Compound & Symmetry & System & expt. & Functional & Remark & Result \\
\hline
orthorhombic Rh₂BaGe₄S₆ & Pbca & (011) surface & - & r²SCAN & may be polar & γ_surf 0.86 J/m2 \\
beta-silver(I) molybdate & - & temperature: 300 & - & PET-MAD, anharmonic (SCPH), on a structure that the potential relaxed and DFT didn't & - & lowest static mode wavenumber in the superlattice at 300 K from SCPH using a machine-learned force field 24 cm⁻¹; static-limit frequency of the lowest-lying mode that doubles the unit cell, from SCPH at 300 K with a machine-learned force field 24 cm⁻¹; lattice anharmonicity σ for thermal plus zero-point displacements at 300 K by SCPH with a machine-learning force field 0.28; vibrational free energy at 300 K from SCPH with a machine-learned potential -1.6 meV/atom; SCPH stabilisation temperature with a machine-learned force field 0.0 K; degree of anharmonicity σ at 300 K from SCPH with a machine-learning interatomic potential, neglecting zero-point vibrations 0.29 \\
hexagonal MnB₄ (manganese tetraboride) & P6₃/mmc & - & MnB4 (monoclinic): density = 4.45 g/cm³ (theoretical density from lattice) & r²SCAN & - & theoretical density 4.55 g/cm³; energy relative to the most stable decomposition products 103 meV/atom; cohesive energy (E_coh) 5.73 eV per atom; density of states at the Fermi energy 0.16 per eV per atom \\
KIn(C2O4)2·4H2O & I41/a & - & - & r²SCAN+rVV10 & - & principal component of the electric field gradient at the potassium site -1.88 ×10²¹ V/m²; EFG asymmetry parameter η at the K site 0.00; K quadrupolar coupling magnitude 2.74 MHz; highest zero-field quadrupole resonance frequency of the K nuclei 1.37 MHz; principal component of the electric field gradient at the indium site 4.63 ×10²¹ V/m²; EFG asymmetry parameter η at the In site 0.00 \\